Calculated properties

- Ca2HfO6Pb [No. 14]: DFT (PBEsol) net magnetic moment 0.00 μB per formula unit
- Na2P2S6 [No. 11]: r2SCAN meta-GGA magnetic moment per formula unit 0.00 μB
- PZn [No. 61]: r²SCAN+rVV10 total magnetic moment 0.00 μB/formula unit
- Mg2N3Nb [No. 12]: r2SCAN meta-GGA magnetic moment 0.00 μB per formula unit
- Ni2Pt2Rh [No. 12]: MVS (remark: another spin order may be lower) magnetic moment 3.78 μB per formula unit
- orthorhombic CaGeO3 perovskite: r2SCAN meta-GGA magnetic moment per formula unit 0.00 μB
- MnV2 [I41/amd]: WC (remark: another spin order may be lower) magnetic moment 1.56 μB/formula unit
- OSe4SnSr3 [No. 26]: r2SCAN meta-GGA net magnetic moment 0.00 μB/formula unit
- InMnO3 [No. 194]: r2SCAN meta-GGA (remark: not the ground state) net moment 4.0 μB/formula unit
- Li3LuNd2S2Se4 [No. 164]: r2SCAN meta-GGA (remark: 4f moments left out) total magnetic moment per formula unit 0.00 μB
- CeCo2Al3 [P6/mmm]: LDA+SOC total spin moment 0.08 μB/formula unit
- LiMg2Mn3O8 [No. 160]: r2SCAN meta-GGA (remark: another spin order may be lower) total spin moment 7.99 μB per formula unit
- F6HfHg [No. 148]: r2SCAN meta-GGA total spin moment 0.00 μB per formula unit
- FePt4Zn3 [No. 51]: r2SCAN meta-GGA magnetic moment 3.8 μB per formula unit
- Ag4BaS3 [No. 2]: r²SCAN+rVV10 total spin moment 0.00 μB/formula unit
- Fe6GaGe [No. 187]: N12 net moment 12.28 μB/formula unit
- Rb2TaTe6Ti [No. 164]: r2SCAN meta-GGA magnetic moment per formula unit 0.00 μB
- SnTe4V [No. 164]: PBE+D3(BJ) (remark: another spin order may be lower) total magnetic moment 1.38 μB/formula unit
- In2Se3 [R3m]: r²SCAN+rVV10 magnetic moment per formula unit 0.00 μB
- orthorhombic O3VY: DFT (PBE) magnetic moment per formula unit 2.0 μB
- As2HgZr [No. 115]: r2SCAN meta-GGA total magnetic moment per formula unit 0.00 μB
- anticotunnite Li2O: r2SCAN meta-GGA total magnetic moment per formula unit 0.00 μB
- La6Ni6P17 [I-43m]: DFT (PBE) magnetic moment 0.00 μB/formula unit
- MnNiGe [P63/mmc]: PBEsol+SOC (remark: other calculations of this phase find no net moment) total magnetic moment 2.62 μB per formula unit
- Hf6NZn6 [No. 227]: r²SCAN+rVV10 (remark: the magnetic order is undecided) total magnetic moment 1.12 μB per formula unit
- BrN2SmTh [No. 156]: r2SCAN meta-GGA (remark: 4f moments left out) total magnetic moment 0.00 μB per formula unit
- GeMnO8Sb2 [No. 65]: HSE06 hybrid DFT (remark: not the ground state) net magnetic moment 5.00 μB per formula unit
- CCrNTi [No. 8]: revTPSS total magnetic moment 0.00 μB per formula unit
- NdO5Ru2 [No. 55]: r2SCAN meta-GGA (remark: 4f moments left out) magnetic moment 3.00 μB per formula unit
- IrNa4S4 [No. 12]: DFT (PBEsol) (remark: not the ground state) M_tot 2.83 μB per formula unit
- CrF6LiTl2 [No. 225]: r2SCAN meta-GGA (remark: the magnetic order is undecided) net magnetic moment per f.u. 3.0 μB
- Co2HfGa [Fm-3m]: r2SCAN meta-GGA magnetic moment 0.00 μB per formula unit